First-principles data

1. YAg/SiGe(110) interface: r2SCAN with HSE06 band edges (remark: this method failed its lab check) n-SBH 0.47 eV, p-SBH 0.56 eV
2. CaIn2O4 (space group Pnma), conduction-band electrons: r2SCAN with spin–orbit coupling thermoelectric power (TEP) at 900 K with doping of 1e+18 per cubic centimetre -476 uV/K, thermoelectric power (TEP) at 900 K with doping of 1e+19 per cubic centimetre -281 uV/K, thermoelectric power (TEP) at 900 K with doping of 1e+20 per cubic centimetre -113 uV/K
3. CaTi2TeO8 (space group C2/m): r²SCAN electron effective mass for density of states calculations 2.7 m_e, effective density of states in the conduction band at 300 K 1.1e+20 per cm³, energy separation between the two lowest conduction bands 0.67 eV, hole eff. mass 2.1 m_e, hole density-of-states effective mass 2.1 m_e, effective density of states in the valence band at 300 K 7.5e+19 per cm³
4. InSb3F18 (space group P-3c1): r2SCAN+rVV10 bulk elastic modulus 24 GPa
5. AgTlS2 (space group P-4m2): GGA-PBEsol volume 24.9 Å^3/atom
6. Ba2Cu3 (space group R-3m), (0001) surface plane: r2SCAN+rVV10 vacuum work function 2.66 eV
7. Sc2CuSn6 (space group Cmmm): r²SCAN width of the hyperbolic region 0.00 eV, interband ε2 averaged over 800–2500 nm 57
8. HfZr2CoNi2Al3 (space group Amm2), +2% biaxial strain in the (001) plane, other dimensions held: PBEsol+DMFT max. long-lived d moment (PM state) 0.140 μB, maximum instantaneous local moment of a d shell 1.367 μB, mass enhancement m*/m 1.132
9. Ti4MoWAl6 (space group C2/m): HISS electronic DOS in a window of about ±0.4 eV centered on the Fermi energy 0.445 states/eV per atom, GH 72.25 GPa, Hill Young's modulus EH 186.0 GPa, largest normal-mode wavenumber at the simulation cell's Brillouin-zone center 362.4 cm^-1, mixing energy relative to Ti2MoAl3 and Ti2WAl3 in the Cmmm structure -0.156 meV atom⁻¹, Poisson's ratio (Hill) 0.287
10. K2La2US6 (space group C2/m): r2SCAN+rVV10 U 5f orbital occupancy per atom 2.9, barycentre of the filled part of the U 5f band referenced to the valence band edge Ev -0.71 eV, S 3p orbital occupancy per atom 4.8, barycentre of the filled part of the S 3p band referenced to the valence band edge Ev -2.48 eV
11. Ag6GeF12 (space group R-3): r²SCAN Ag 4d orbital occupancy per atom 9.7, Ag 4d-band center vs. EF (occupied states) -1.74 eV, Ge 4s orbital occupancy per atom 0.5, Ge 4s-band center vs. EF (occupied states) -9.41 eV, Ge 4p orbital occupancy per atom 0.7, Ge 4p-band center vs. EF (occupied states) -6.65 eV
12. Cu2CdSiSe4 (space group I-42m), (103) surface, ending in Cu over Se, from the bulk band edges: HSE06 E_vac − E_CBM 4.15 eV